cubic CdZn intermetallic [Pm-3m] / r²SCAN / conventional cell volume: 36.47 Å³ / number of formula units Z: 1 / volume per atom: 18.23 Å³
orthorhombic Zr2Cd3In3 intermetallic [Pmmm] / r²SCAN / conventional cell volume (8 atoms): 171.0 Å³
orthorhombic indium gallium antimonide In2GaSb3 [Imm2] / GGA-PBEsol / conventional cell volume (Z = 2): 390.4 Å³
Li2TeBr6 [P-31m] / DFT-LDA / conventional cell volume: 227.0 Å³ / number of atoms in the cell: 9
tetragonal WFe3 intermetallic [P4/mmm] / GGA-PBEsol / conventional cell volume: 48.21 Å³ / number of atoms in the cell: 4
trigonal calcium cadmium telluride CaCd4Te5 [P3m1] / r2SCAN+rVV10 / conventional cell volume: 725.4 Å³ / number of formula units Z: 2
tetragonal Al2 Se1 Si1 [I-42d] / WC / conventional cell volume: 380.1 Å³ / number of atoms in the cell: 16
rhombohedral O6 P1 Sb1 Sc2 [R3m] / SevenNet-0 (machine-learned potential) / conventional cell volume (hexagonal axes): 448.8 Å³ / number of atoms in the cell: 30 / volume per atom: 14.96 Å³
Sn3MgS4 [Pm-3m] / PET-OMat-S (machine-learned potential) / conventional cell volume: 188.6 Å³ / number of formula units Z: 1
orthorhombic cadmium mercury sulfide Cd2HgS3 [Cmc2_1] / PET-OMat-S (machine-learned potential) / conventional cell volume (24 atoms): 634.7 Å³
orthorhombic calcium magnesium titanium oxide CaMgTi4O8 [Amm2] / r²SCAN / conventional cell volume (28 atoms): 286.2 Å³ / volume per atom: 10.22 Å³
tetragonal yttrium palladium silver germanide YPdAgGe2 [I-4m2] / BEEF-vdW / conventional cell volume: 194.5 Å³ / number of atoms in the cell: 10
monoclinic aluminum gallium oxide AlGa3O4 [C2] / HSE / conventional cell volume (16 atoms): 212.7 Å³
cubic Sn2MgIn intermetallic [Fm-3m] / GGA-PBE / conventional cell volume: 419.4 Å³ / number of atoms in the cell: 16
monoclinic S9 Se1 Sn5 [Cm] / PBE+D3(BJ) / conventional cell volume (30 atoms): 685.5 Å³
Cs2HgGeTe4 [I-42m] / r2SCAN+rVV10 / conventional cell volume: 607.2 Å³ / number of atoms in the cell: 16
triclinic C12H16Br2O2 [P-1] / r2SCAN+rVV10 / conventional cell volume: 617.6 Å³ / number of formula units Z: 2 / volume per atom: 9.650 Å³
La3Tl2Zn [P-3m1] / PET-OMat-S (machine-learned potential) / conventional cell volume (Z = 1): 182.1 Å³
orthorhombic MnCoPd3Pt3 intermetallic [Pmm2] / SevenNet-l3i5 (machine-learned potential) / conventional cell volume (8 atoms): 119.8 Å³
Sr7Re4O19 [C2/m] / r²SCAN / conventional cell volume (60 atoms): 783.0 Å³ / volume per atom: 13.05 Å³
rhombohedral mercury cadmium telluride HgCd4Te5 [R3m] / r2SCAN+rVV10 / conventional cell volume (hexagonal axes, 30 atoms): 1039 Å³
rhombohedral Cd1 O6 Pb1 Sb2 [R3] / BLYP / conventional cell volume (hexagonal axes, Z = 3): 549.9 Å³
rhombohedral Fe6PdSn4 intermetallic [R-3m] / PET-OMat-S (machine-learned potential) / conventional cell volume (hexagonal axes): 526.2 Å³ / number of formula units Z: 3
tetragonal AgLi intermetallic [I4_1/amd] / r²SCAN / conventional cell volume: 128.5 Å³ / number of atoms in the cell: 8
trigonal B28 O29 S14 Si4 [P3] / r2SCAN+rVV10 / conventional cell volume (75 atoms): 934.5 Å³ / volume per atom: 12.46 Å³
orthorhombic magnesium mercury zinc telluride MgHg2Zn3Te6 [Pmm2] / HSE / conventional cell volume (12 atoms): 381.9 Å³
tetragonal yttrium scandium antimonide YSc2Sb3 [I4/mmm] / GGA-PBEsol / conventional cell volume (Z = 2): 310.8 Å³ / volume per atom: 25.90 Å³
orthorhombic sodium lithium sulfide Na2LiS3 [Amm2] / PET-MAD-S 1.6 (machine-learned potential) / conventional cell volume: 492.0 Å³ / number of formula units Z: 4
rhombohedral NbW4 intermetallic [R-3m] / r2SCAN+rVV10 / conventional cell volume (hexagonal axes): 241.8 Å³ / number of atoms in the cell: 15
Rh2In3 [P-3m1] / DFT-LDA / conventional cell volume (5 atoms): 92.09 Å³ / volume per atom: 18.42 Å³
monoclinic Se1 Te5 [C2] / DFT-LDA / conventional cell volume (12 atoms): 367.6 Å³
cubic yttrium dialuminide [Fd-3m] / MACE-MPA-0 (machine-learned potential) / conventional cell volume (24 atoms): 488.9 Å³